Formula, Symmetry, Case, Theory, Remark, Result
GeSeS, P21/c, "(100) surface, ending in SeS over Ge", r2SCAN+rVV10, -, outward relaxation of surface S atoms relative to the slab center 0.03 Å; outward relaxation of surface Se atoms relative to the slab center 0.01 Å
WMo₁₀, "C2/m, No. 12", -, SOGGA, -, mean density of states in a window of roughly ±0.4 eV centred on EF 0.639 states/eV per atom
Mg₃Zr₂TiN₆, "C2/m, No. 12", -, hybrid DFT (HSE06), -, heat of formation -1.45 eV per atom
Zr₆N₅, "C2/m, No. 12", -, DFT (r2SCAN), -, dNN(Zr–N) 2.22 Å
HgAlSBr, "Cm, No. 8", at the lattice parameters of HgAlSeBr, DD-r2SCANH, -, theoretical energy band gap 2.89 eV
CuGaSeS, "Cc, No. 9", -, hybrid DFT (HSE06), -, heat of formation -0.68 eV per atom
CoSbS2, R-3m, -, DFT (r2SCAN), -, heat of formation -0.34 eV per atom
K₂Ag₂HgCl₆, "C2/m, No. 12", -, r2SCAN+rVV10, -, splitting of the top two valence bands 0.00 eV
CaCo3Si2, Imma, -, DFT (r2SCAN), -, atomic volume 13.6 Å³ per atom
LaIn, "P4/mmm, No. 123", -, DFT (r2SCAN), -, "absorption cross section per particle volume (C_abs/V) for a small sphere immersed in water, 400 to 700 nm 19 μm²/μm³; absorption cross section per particle volume (C_abs/V) for a small sphere immersed in water, 700 to 1350 nm 5.8 μm²/μm³"
Pd₃Au, "I4/mmm, No. 139", -, DFT (LDA), -, mean density of states in a window of roughly ±0.2 eV centred on EF 1.672 states/eV per atom; ⟨vF⟩ 2.334 10⁵ m/s
BaSr₂Te₃, "P3̄m1, No. 164", -, r2SCAN+rVV10 and r2SCAN, -, Fröhlich coupling constant α for electrons 1.52; electron-polaron binding energy Eb 30 meV; effective mass of the electron polaron 0.50 m_0; hole Fröhlich coupling constant 1.72; polaron binding energy Ep (holes) 34 meV; hole effective mass including the polaron correction 0.74 m_0
NiMnSe₃, "R3̄, No. 148", -, DFT (r2SCAN), -, atomic volume 19.0 Å³ per atom
BaZnAl₃, "I4̄m2, No. 119", -, DFT (LDA), -, heat of formation -0.27 eV per atom
Ni on AlP(001), -, -, r2SCAN with HSE06 band edges, this method failed a lab check: a barrier's change between two contacts on one III–V crystal; this method failed a lab check: a barrier's change between two nitrides or other such compounds on Si or Ge, n-type barrier height 0.634 eV; p-type barrier height 1.62 eV
diamond cubic Si, "Fd3̄m, No. 227", In_Si–Cuᵢ center, hybrid DFT (HSE06), -, "binding energy for p-type limit, EF = Ev (> 0 is attractive) 0.42 eV; binding energy for EF = Ev + Eg/2 (> 0 is attractive) 0.55 eV; binding energy for n-type limit, EF = Ec (> 0 is attractive) 0.44 eV; binding energy for neutral defects (> 0 is attractive) 1.45 eV"
HgZn₄SeTe₄, "Cm, No. 8", -, MACE-MPA-0 (machine-learned potential), -, lowest optical phonon frequency at Γ (imaginary shown as negative) 28.83 cm-1
tetragonal PtS(112) on a rhombohedral CaMgC₂O₆(101̄4) substrate, -, -, r2SCAN+rVV10, -, work of separation per unit area 1.12 J/m²; closest atomic contact across the interface 2.17 Å; interface dipole potential step ΔV 1.41 eV
MgVNi₁₄, "P4/mmm, No. 123", -, DFT (r2SCAN), -, N(EF) 0.96 per eV per atom
AlCrS₃, "Pnma, No. 62", -, r2SCAN shifted to the HSE06 gap, -, n(0) 2.40; clamped-ion dielectric permittivity ε(∞) 5.76; refractive index at 589 nm 2.55; birefringence Δn at long wavelengths 0.112; Δn(589 nm) 0.142; Abbe number 11
NiRhPt2, P4/mmm, -, r2SCAN + spin-orbit coupling, -, magnetic anisotropy constant K 3.26 MJ/m³; μ₀H_K 22 T; κ (magnetic hardness) 5.53; theoretical (BH)_max 27 kJ/m³; spin magnetization 0.37 T
TbFeSi, "P4/nmm, No. 129", -, DFT (r2SCAN), -, plasma frequency 1.92 eV; √⟨v_F²⟩ 1.83 ×10⁵ m/s; ρ·λ 28.6 ×10⁻¹⁶ Ω m²; minimum plasma energy ħω_p 1.83 eV; maximum plasma frequency 2.08 eV; product of resistivity and electron mean free path along the most favourable axis 25.2 ×10⁻¹⁶ Ω m²
Na₃CuSe₂, "R3̄c, No. 167", -, hybrid DFT (HSE06), -, theoretical energy band gap 2.89 eV
MgPd₉Te₂, "P4/mmm, No. 123", -, DFT (r2SCAN), -, "per-atom electron population of the occupied Pd(4d) states 9.4; palladium 4d band centre (filled states only, Fermi level at zero) -2.71 eV; per-atom electron population of the occupied Te(5s) states 1.8; tellurium 5s band centre (filled states only, Fermi level at zero) -12.41 eV; per-atom electron population of the occupied Te(5p) states 3.8; tellurium 5p band centre (filled states only, Fermi level at zero) -5.47 eV"